compound & symmetry & system & functional & defect formation energy at mid-gap [eV] \\
\hline
ZrTiO4 & P2/c & Al on Zr's site, in the growth that favours it most & r2SCAN with HSE06 band edges & 1.60 \\